compound & symmetry & method & cell volume (20 atoms) [Å³] \\
\hline
In2O3 & Pbcn & HSE & 245.2 \\